Q: What does r2SCAN+SOC give for LiMoOsAl (F4̄3m, cubic)?
A: The cell volume is 220.2 Å³, the number of formula units Z is 4 and the volume per atom is 13.76 Å³.

Task: estimate the r2SCAN result for Sc₄TaC₄Br (P6₃/mmc, hexagonal).
Answer: cell volume (20 atoms) 278.2 Å³

Task: estimate the LDA result for La₂ScTa (Pmm2, orthorhombic).
Answer: cell volume 98.12 Å³ and number of atoms in the cell 4

Task: estimate the vdW-DF-cx result for NaSe (C2/m, monoclinic).
Answer: cell volume 199.7 Å³ and number of atoms in the cell 8

Q: What does EAM (force field) give for Ti₃Ag₂Al (P4/mmm, tetragonal)?
A: The cell volume (6 atoms) is 105.7 Å³.

Q: What does PBE+U give for RbK₂Ni₂F₇ (I4/mmm, tetragonal)?
A: The cell volume is 360.0 Å³ and the number of formula units Z is 2.

Task: estimate the r2SCAN result for ordered Ba₀.₅Sr₀.₅AgGa₃ (Amm2, orthorhombic).
Answer: cell volume 443.0 Å³ and number of atoms in the cell 20

Q: What does r2SCAN give for InAlOCl (Pmmn, orthorhombic)?
A: The cell volume (8 atoms) is 168.0 Å³.

Task: estimate the MACE-MPA-0 (machine-learned potential) result for Mg2Hg2SSe3 (P3m1).
Answer: cell volume 225.0 Å³ and number of formula units Z 1

Q: What does PET-OMAD-S+D3(BJ) (machine-learned potential) give for HgBe₄S₅ (I4̄m2, tetragonal)?
A: The cell volume is 310.9 Å³ and the number of atoms in the cell is 20.

Q: What does PBEsol give for ordered In₀.₂₅Ga₀.₇₅P₀.₅Sb₀.₅ (P4̄m2, tetragonal)?
A: The cell volume is 203.8 Å³ and the number of atoms in the cell is 8.

Task: estimate the r2SCAN result for Hf₃Os₃GeAs₂ (P6̄2m, hexagonal).
Answer: cell volume 146.1 Å³ and number of atoms in the cell 9

Task: estimate the r2SCAN+rVV10 result for Sr₂Pt₂Sb (Immm, orthorhombic).
Answer: cell volume 244.7 Å³, number of atoms in the cell 10 and volume per atom 24.47 Å³

Task: estimate the PBEsol result for Ti₆SiC₂ (P6̄, hexagonal).
Answer: cell volume 113.1 Å³, number of formula units Z 1 and volume per atom 12.57 Å³

Q: What does PBEsol give for TiNiAgAl (F-43m)?
A: The cell volume is 225.6 Å³ and the number of atoms in the cell is 16.

Task: estimate the MACE-MPA-0+D3(BJ) (machine-learned potential) result for Be₂AgGaSe₄ (I4̄2m, tetragonal).
Answer: cell volume (16 atoms) 327.5 Å³